First-principles data

formula; space group; case; functional; Sn Mössbauer isomer shift with respect to CaSnO3 or SnO2 [mm/s]; QS(Sn) [mm/s]; electric field gradient (EFG) V_zz at tin nuclei [×10²¹ V/m²]; η_Q(Sn)
SnAuAg2Te4; I-42m; 119Sn Mössbauer spectroscopy; r²SCAN+rVV10; 2.07; 0.03; -0.38; 0.00
Sn2K2S5; C2/c; 119Sn Mössbauer spectroscopy; r²SCAN+rVV10; 1.23; 0.49; -5.72; 0.46
SnInPd2; Imma; 119Sn Mössbauer spectroscopy; DFT-r2SCAN; 1.97; 0.95; -11.3; 0.31
SnCa2SrN; P4/mmm; 119Sn Mössbauer spectroscopy; r²SCAN+rVV10; 1.94; 0.51; -6.11; 0.00
LaVSn3; P63/mmc; 119Sn Mössbauer spectrum; DFT-r2SCAN; 1.98; -0.52; 6.09; 0.47
SnCuEr3S7; P63; 119Sn Mössbauer spectroscopy; DFT-r2SCAN; 1.38; 0.30; -3.56; 0.00
SnZnAg2Cl6; R3; 119Sn Mössbauer spectroscopy; DFT-r2SCAN; 4.34; -0.06; 0.68; 0.00
ordered La2Sn0.5Ge0.5Te; P2/m; 119Sn Mössbauer spectroscopy; r²SCAN+rVV10; 2.01; 0.21; -2.41; 0.62
Sn2(OH)2Cl6·5H2O; C2/c; 119Sn Mössbauer spectroscopy; r²SCAN+rVV10; 0.35; -0.55; 6.62; 0.26
SnTi2N; R3m; 119Sn Mössbauer spectroscopy; DFT-r2SCAN; 1.99; 2.20; -26.5; 0.00
Y2RuSn2; Ibam; 119Sn Mössbauer spectrum; DFT-r2SCAN; 1.86; 1.30; -15.4; 0.36
SnMnF6; R-3; 119Sn Mössbauer spectroscopy; DFT-r2SCAN; -0.28; 0.07; -0.89; 0.01
SnBeAg2Se4; I-4; 119Sn Mössbauer spectroscopy; r²SCAN+rVV10; 1.71; 0.08; -1.00; 0.00
ZnGa4Sn; C2/m; 119Sn Mössbauer spectrum; DFT-r2SCAN; 2.80; -0.26; 3.12; 0.30
MgRuSn; P4/nmm; 119Sn Mössbauer spectrum; DFT-r2SCAN; 1.73; 0.27; -3.22; 0.00
AgSn2Sb; R-3m; 119Sn Mössbauer spectrum; r²SCAN+rVV10; 2.54; -0.10; 1.23; 0.00